First-principles data

Q: What does MACE-MPA-0 (machine-learned potential) give for spinel MnFe2O4 in Fd-3m?
A: The cell volume is 661.6 Å³ and the number of formula units Z is 8.

Task: estimate the HSE06+D3(BJ) result for monoclinic C4H8N2OS in P21/c.
Answer: cell volume (Z = 4) 624.2 Å³

Q: What does r2SCAN+U give for monoclinic BaCrUO6 in C2?
A: The cell volume is 287.1 Å³, the number of atoms in the cell is 18 and the volume per atom is 15.95 Å³.

Q: What does HSE06 give for cubic NbCo4Al in F-43m?
A: The cell volume (Z = 4) is 281.0 Å³.

Q: What does r2SCAN give for tetragonal TaW2N5 in I4mm?
A: The cell volume is 182.9 Å³ and the number of atoms in the cell is 16.

Task: estimate the r2SCAN0 result for calcite-type cadmium carbonate.
Answer: cell volume (hexagonal axes) 339.9 Å³ and number of atoms in the cell 30

Task: estimate the PET-OMAD-S (machine-learned potential) result for hexagonal KBC in P63/mmc.
Answer: cell volume 67.84 Å³, number of atoms in the cell 6 and volume per atom 11.31 Å³

Task: estimate the optB88-vdW result for cubic CdIn2S4 (cadmium indium sulfide) in Fd-3m.
Answer: cell volume (Z = 8) 1349 Å³

Q: What does PBEsol give for W2Ta3Ni in Cm?
A: The cell volume is 191.9 Å³ and the number of atoms in the cell is 12.

Q: What does PBE give for tetragonal Li6CdO4 in P42/nmc?
A: The cell volume is 222.5 Å³, the number of formula units Z is 2 and the volume per atom is 10.11 Å³.

Task: estimate the r2SCAN+rVV10 result for monoclinic MgSnBr4 in C2/m.
Answer: cell volume (12 atoms) 364.4 Å³

Q: What does HSE06 give for Suzuki-type Na6CdCl8?
A: The cell volume (Z = 4) is 1450 Å³ and the volume per atom is 24.17 Å³.

Q: What does PBEsol give for Nb3Mo3CuAl in R3?
A: The cell volume (hexagonal axes) is 373.7 Å³ and the number of formula units Z is 3.

Task: estimate the r2SCAN result for orthorhombic MgHfZnIn in Pmmm.
Answer: cell volume (4 atoms) 76.72 Å³

Q: What does PET-OMat-S (machine-learned potential) give for trigonal InGaAlN3 in P3m1?
A: The cell volume (Z = 1) is 76.54 Å³ and the volume per atom is 12.76 Å³.

Task: estimate the PET-OMAD-S (machine-learned potential) result for rhombohedral CsYSe2 in R-3m.
Answer: cell volume (hexagonal axes) 373.8 Å³, number of formula units Z 3 and volume per atom 31.15 Å³

Task: estimate the r2SCAN result for monoclinic YCs2BiSeS3 in Pm.
Answer: cell volume 246.7 Å³ and number of formula units Z 1

Q: What does r2SCAN give for Rh2AgCu3 in P4/mmm?
A: The cell volume (Z = 1) is 79.91 Å³.

Q: What does SevenNet-l3i5 (machine-learned potential) give for trigonal Ta2WMoP4 in P3m1?
A: The cell volume (8 atoms) is 122.7 Å³.

Q: What does PET-MAD-S 1.6 (machine-learned potential) give for monoclinic Al3AsTe2 in C2/m?
A: The cell volume (Z = 2) is 267.4 Å³ and the volume per atom is 22.28 Å³.

Q: What does PET-OMAD-S (machine-learned potential) give for tetragonal Rb2MgGeTe4 in I-42m?
A: The cell volume is 544.2 Å³ and the number of atoms in the cell is 16.

Task: estimate the HSE12s result for monoclinic Ba3SrZn2Bi2Sb2 in Pm.
Answer: cell volume 364.9 Å³ and number of atoms in the cell 10

Q: What does HSE06 give for orthorhombic Ca2Mn3AgGe4 in C222?
A: The cell volume (20 atoms) is 409.9 Å³.

Task: estimate the r2SCAN result for Be5TiN4 in R3m.
Answer: cell volume (hexagonal axes) 216.6 Å³ and number of formula units Z 3